With r²SCAN, we obtain for Cl1 F1 Lu1 O6 S2 Sc1 (Pm, #6) (remark: doubtful: the cell and its end members may not have kept one structure) a mixing energy relative to Sc2S2O6ClF and Lu2S2O6ClF in the Pm structure of -1.923 meV/atom.